At the r2SCAN with HSE06 band edges level, a Cd interstitial (Cdᵢ) in CdHgO₂ [R-3m, rhombohedral] (Δμ from equilibrium with the host's decomposition products) (remark: further charges may be stable) shows a formation energy in the +1 charge state with the Fermi level at the valence band maximum of 2.51 eV.
At the r2SCAN with HSE06 band edges level, a N atom occupying a Sb lattice site (N_Sb) in half-Heusler RuSbV (defect formation energy minimized over growth conditions) shows a formation energy in the +4 charge state with the Fermi level at the valence band maximum of 4.43 eV and a formation energy in the +3 charge state with the Fermi level at the valence band maximum of 4.51 eV.
At the r2SCAN with HSE06 band edges level, N on O's site in Sr4Bi2O9 [P21/c] (site 4e at 0.23 0.54 0.47, in equilibrium with the phases into which the crystal would decompose) shows a formation energy in the +3 charge state with the Fermi level at the valence band maximum of -0.83 eV, a formation energy in the +2 charge state with the Fermi level at the valence band maximum of 0.14 eV, a formation energy in the +1 charge state with the Fermi level at the valence band maximum of 2.45 eV, a formation energy in the 0 charge state with the Fermi level at the valence band maximum of 4.77 eV and a formation energy in the -1 charge state with the Fermi level at the valence band maximum of 6.70 eV.
At the r2SCAN with HSE06 band edges level, an interstitial H atom (Hᵢ) in BiO₃Sr [C2/c, monoclinic] (Δμ from equilibrium with the host's decomposition products) (remark: further charges may be stable) shows a formation energy in the +1 charge state with the Fermi level at the valence band maximum of -0.03 eV and a formation energy in the -1 charge state with the Fermi level at the valence band maximum of 2.14 eV.